Calculated properties

NaCuP₂O₇ (space group Cc) | r²SCAN with spin–orbit coupling | r2SCAN gap with SOC: 1.06 eV
Y₄ThN₅ (space group I4/m) | r2SCAN | rigidity modulus: 114 GPa | modulus of elasticity: 280 GPa
Zr2Pd5Pt (space group Pbam) | r2SCAN | absorptive part of the interband relative permittivity at 3 eV: 20 | absorptive part of the interband relative permittivity at 5 eV: 8.5
4H-SiC, chlorine–aluminum complex (Cl(C)–Al(Si)) | HSE06 | total magnetic moment in charge state +2: 0 Bohr magnetons | total magnetic moment in charge state +1: 1 Bohr magnetons | total magnetic moment in charge state 0: 0 Bohr magnetons | total magnetic moment in charge state -1: 1 Bohr magnetons | total magnetic moment in charge state -2: 0 Bohr magnetons
Zn₃Ta₂O₈ (space group C2/c) | r2SCAN | ionisation energy of a hydrogen-like donor: 88.4 meV | effective donor Bohr radius aD: 5.94 angstrom | static dielectric constant for point-charge screening: 13.6
a-SiO₂, rhodium substitutional on silicon (Rh(Si)) | HSE06 (remark: this method missed its lab check; a learned potential made the glass; HSE06 spreads holes too much in silica) | standard deviation of the site distribution of vertical levels for the +1 to 0 transition, referenced to the valence band top: 0.47 eV | standard deviation of the site distribution of vertical levels for the 0 to +1 transition, referenced to the valence band top: 0.24 eV | standard deviation of the site distribution of vertical levels for the 0 to -1 transition, referenced to the valence band top: 0.34 eV | standard deviation of the site distribution of vertical levels for the -1 to 0 transition, referenced to the valence band top: 0.17 eV | standard deviation of the site distribution of vertical levels for the -1 to -2 transition, referenced to the valence band top: 0.23 eV | standard deviation of the site distribution of vertical levels for the -2 to -1 transition, referenced to the valence band top: 0.41 eV
Ti8FeZn3 (space group P4/mmm) | r2SCAN | worst-axis ρ0λ: 46.3 ×10⁻¹⁶ Ω m²
YAuOTe (space group P4/nmm) | r²SCAN with spin–orbit coupling | spin-splitting energy ΔE (VB): 0.00 meV | valence-band spin-splitting coefficient α: 0.00 eV Å | conduction-band spin splitting: 0.00 meV | spin-splitting parameter α of the conduction band: 0.00 eV Å
CsBe₂AcF₈ (space group R3̄) | r2SCAN | EFG Vzz (Cs): 7.92 ×10²¹ V/m² | quadrupole asymmetry parameter for cesium: 0.00 | magnitude of the Cs quadrupole coupling constant: 0.657 MHz | highest Cs NQR frequency: 0.141 MHz | EFG Vzz (Be): -0.41 ×10²¹ V/m² | quadrupole asymmetry parameter for beryllium: 0.00
GeSi₅C₆ (space group P3m1) | r2SCAN | lowest Γ-point phonon frequency excluding acoustic modes (imaginary reported as negative): 124.7 1/cm | orientation-averaged phonon thermal conductivity at 300 K: 217.0 W/m·K | κL (⊥ c, 300 K): 271.4 W/m·K | mean phonon thermal conductivity κph at 300 K, excluding phonon-isotope scattering: 273.8 W/m·K
ordered In₀.₂₅Al₀.₇₅P (space group P3m1), +2.25% [0001]/[11̄00] shear strain | r2SCAN | lowest Γ-point phonon frequency excluding acoustic modes (imaginary reported as negative): 60.64 1/cm | average electronic part of the relative permittivity: 7.800 | n∞ (orientational average): 2.793
Ca₂Rh₃Bi₄ (space group Fmmm) | r2SCAN | heat of formation: -0.5 eV/atom
TiSnO₄ (space group I4̄m2) | LAK (remark: doubtful: it includes the strain energy of another functional's geometry) | heat of formation: -2.7 eV/atom
film of hexagonal Tc (0001) on trigonal La₂O₂S (0001) | r²SCAN+rVV10 with HSE06 band edges (remark: this method failed a lab check: a barrier's change between two metals on one substrate) | ΦBn: 1.11 eV | ΦBp: 2.97 eV
LaNb₂Ir₂ (space group I4/mmm) | r2SCAN | lanthanum 5d density of states at the Fermi energy per eV per lanthanum atom: 0.68 | lanthanum 4f density of states at the Fermi energy per eV per lanthanum atom: 0.088 | niobium 4d density of states at the Fermi energy per eV per niobium atom: 0.60 | iridium 5d density of states at the Fermi energy per eV per iridium atom: 0.20
CrGeSbO6 (space group P42nm) | r²SCAN+U | single-axis rms displacement u_rms (Cr, 298 K): 0.050 angstrom | single-axis rms displacement u_rms (Ge, 298 K): 0.051 angstrom | single-axis rms displacement u_rms (Sb, 298 K): 0.047 angstrom | single-axis rms displacement u_rms (O, 298 K): 0.066 angstrom
Ti2SnO6 (space group P-31m), holes | HSE06 with spin–orbit coupling | thermopower S with 1e+18 carriers/cm³ at 900 K: 799 uV/K | thermopower S with 1e+19 carriers/cm³ at 900 K: 601 uV/K | thermopower S with 1e+20 carriers/cm³ at 900 K: 404 uV/K | thermopower S with 1e+21 carriers/cm³ at 900 K: 217 uV/K
K₃SbO₃ (space group P2₁3) | HSE06 | theoretical min. direct gap: 4.41 eV | theoretical band gap in the presence of spin-orbit coupling: 4.39 eV | theoretical Eg^dir (with SOC): 4.39 eV
NaBaAgHfS₄ (space group P4̄2₁m) | HSE06 | heat of formation: -1.5 eV/atom
K₆Co₂O₅ (space group P4₂/mnm) | r2SCAN | Néel temperature: 24 K | mean-field transition temperature TMF: 329 K | θCW: -336 K | spin wave (SW) bandwidth WSW: 31 meV | fastest spin-wave speed: 12 km/s
Cs₂PBr₅ (space group I4mm) | r²SCAN+rVV10 | atomic volume: 37 Å³ per atom
CaPdTe (space group P6₃/mmc) | r2SCAN (remark: has imaginary modes; may be too low, without LO-TO splitting) | max. phonon frequency: 226 1/cm
Zr₆CSb (space group R3̄) | optB88-vdW | N(E) within ~0.2 eV of EF: 0.732 states/eV per atom
YHIBr (space group R3m) | r²SCAN+rVV10 | energy of exfoliation: 14.3 meV/Å^2 | E_exf: 47 meV/atom | work function difference ΔΦ between the two faces of the monolayer: 0.19 eV